DFT results

compound, symmetry, case, functional, bulk resistivity at room temperature [uOhm cm]
Pt-Al compound Pt2Al3, P-3m1, -, DFT-r2SCAN, 6.0
Y2AsS, R-3m, -, DFT-r2SCAN, 18.0
Y-Ag-In compound YAg2In4, P4/mmm, keeping the ScAg2In4 lattice, DFT-r2SCAN, 18.4
Sc3As2Te, P6_3/mmc, -, PBEsol + SOC, 20.0